praseodymium bismuthide (PrBi) [#225], free carriers (electrons) by r2SCAN + SOC (remark: The undoped crystal's own electrons and holes change the coefficient by 10 μV/K or more up to 10²¹ per cm³ at 300 K, up to 10²¹ at 600 K and up to 10²¹ at 900 K, and the second set's often at heavier doping and lower temperature too. Those values hang on the overlap, and on giving electrons and holes the same relaxation time. r2SCAN can close a real gap. In the DFT code and without spin-orbit coupling, HSE06 gives these bands no gap) -> Seebeck coefficient (1e+18 cm⁻³ doping, 600 K) -23 uV/K, Seebeck coefficient (1e+19 cm⁻³ doping, 600 K) -23 uV/K, Seebeck coefficient (1e+20 cm⁻³ doping, 600 K) -24 uV/K, Seebeck coefficient (1e+21 cm⁻³ doping, 600 K) -25 uV/K
CaPd3As [#74] by r²SCAN -> free-carrier plasma frequency 3.61 eV, root-mean-square Fermi velocity 5.48 ×10⁵ m/s, electrical resistivity times electron MFP 22.3 ×10⁻¹⁶ Ω m², min. plasma freq. 3.48 eV, max. plasma freq. 3.74 eV, product of resistivity and electron mean free path along the most favourable axis 18.8 ×10⁻¹⁶ Ω m²
ScCoSn [#62] by r²SCAN -> heat of formation -0.5 eV/atom
La2Pt4ZnAg3 [#21], (100) biaxial strain, ε = +1% by SevenNet-l3i5 (machine-learned potential) -> lowest optical-branch frequency at the BZ center (negative for an imaginary mode) 28.32 cm^-1